Simulation summary

Q: What does DFT-r2SCAN give for Cd2Hg2Se3Te (R3m) (remark: without LO-TO splitting)?
A: The ω_max(Γ) is 189 cm^-1.

Q: What does DFT-r2SCAN give for HgZn3S3Te (P3m1)?
A: The volume per atom is 23.3 A^3/atom.